First-principles data

Calculations on C10H10Cl4N2Pt in C2/m with HSE06+D3(BJ) yield a conventional cell volume of 619.7 Å³ and a number of atoms in the cell of 54.